r2SCAN gives CuAlTiS4 (space group Imma, No. 74) a 1D u_rms(Cu) at 298 K of 0.098 Å, a 1D u_rms(Al) at 298 K of 0.094 Å, a 1D u_rms(Ti) at 298 K of 0.107 Å and a 1D u_rms(S) at 298 K of 0.082 Å.
r2SCAN predicts that ScTi2Pd3 (space group Cmmm, No. 65) has a MFA critical temperature T_c of 305 K, a θ_CW of 124 K and a spin wave (SW) bandwidth W_SW of 367 meV.
r2SCAN gives V6WMo2 (space group Fmmm) a plasma energy of 6.84 eV, a root mean square (RMS) electron velocity on the Fermi surface of 4.96 ×10⁵ m/s, a ρ_0λ product of 5.63 ×10⁻¹⁶ Ω m², a smallest intraband plasma frequency of 6.29 eV, a maximum plasma frequency of 7.47 eV and a ρ × λ (best axis) of 4.74 ×10⁻¹⁶ Ω m².
r2SCAN shifted to the HSE06 gap gives AmHf(BO3)2 (space group R-3c) a n(E ⊥ c) at 589 nm of 2.03 and a refractive index for 589 nm light polarised parallel to the c-axis of 2.05.